Calculated properties

P3221 SiO2(01-11) on F-43m NdPdBi(110) by r²SCAN+rVV10 → work of separation per unit area 1.25 J m⁻², smallest cross-interface atomic separation 2.25 angstrom, interface dipole 0.81 eV
Ag (111) [Fm-3m]/GaF3 (01-12) [R-3c] stack, lattice match 4 by r²SCAN+rVV10 (remark: this method failed a lab check: work of separation) → work of separation per unit area 0.514 J m⁻²
TiO2 (100) [P4_2/mnm]/ZrCoBi (110) [F-43m] stack by r²SCAN+rVV10 → work of separation per unit area 1.62 J m⁻², smallest cross-interface atomic separation 1.90 angstrom, interface dipole 1.25 eV
BaSnF6 (10-10) [R-3]/WO3 (001) [P4/nmm] stack by r²SCAN+rVV10 → work of separation per unit area 0.399 J m⁻², smallest cross-interface atomic separation 2.31 angstrom, interface dipole -0.640 eV
I4/mmm SrO2(001) on P-4m2 Ga2AsP(001) [zincblende (100)] by r²SCAN+rVV10 → work of separation per unit area 0.44 J m⁻², smallest cross-interface atomic separation 2.08 angstrom, interface dipole -1.26 eV
Aea2 Si2CN4(100) on I-42d CuInSe2(110) by r²SCAN+rVV10 → work of separation per unit area 0.803 J m⁻², smallest cross-interface atomic separation 2.11 angstrom, interface dipole 0.706 eV
ZnTiO3 (0001) [R-3]/Sb2Te3 (0001) [R-3m] stack by r²SCAN+rVV10 → work of separation per unit area 0.471 J m⁻², smallest cross-interface atomic separation 2.85 angstrom, interface dipole 0.738 eV
Au (100) [Fm-3m]/LuMg (100) [Pm-3m] stack, lattice match 2 by r²SCAN+rVV10 → work of separation per unit area 4.72 J m⁻², smallest cross-interface atomic separation 2.59 angstrom, interfacial contact potential 2.02 eV
Im-3m Li(110) on P63/mmc Ti2InN(0001), fit 3 by r²SCAN+rVV10 → work of separation per unit area 2.11 J m⁻², smallest cross-interface atomic separation 2.77 angstrom, interfacial contact potential -1.63 eV
SmRh (110) [Pm-3m]/Gd2Ti2O7 (110) [Fd-3m] stack by r²SCAN+rVV10 (remark: this method failed a lab check: work of separation) → work of separation per unit area 1.56 J m⁻²
Zn3P2 (101) [P4_2/nmc]/YSF (0001) [P6_3/mmc] stack by r²SCAN+rVV10 → work of separation per unit area 0.66 J m⁻², smallest cross-interface atomic separation 1.97 angstrom, interface dipole -0.74 eV
TaN-terminated ε-Fe2N-structured Ta2N (11−21)–Tl (0001) interface by r²SCAN+rVV10 → interface separation energy 1.71 J m⁻², adhesion energy W_ad (capped at twice the metal's surface energy) 0.94 J m⁻², contact angle 0 deg, metal–substrate distance 2.48 angstrom